Calculations on KSnS4 (P21/c) with r2SCAN+rVV10 yield a shortest S–S bond length of 2.04 Å, a minimum tin–sulfur bond distance d_min of 2.40 Å and a minimum potassium–sulfur bond distance d_min of 3.16 Å.